{"formula": "nickel antimonide Ni₃Sb₂", "sg": "Ibam, No. 72", "xc": "DFT (r2SCAN)", "ε″ (interband, 3 eV)": 13, "ε″ (interband, 5 eV)": 7.0}